We ran optB88-vdW on GaAl$_{2}$N$_{3}$ [R3] and found that its unit cell volume (hexagonal axes, 36 atoms) is 396.7 Å³ and its volume per atom is 11.02 Å³.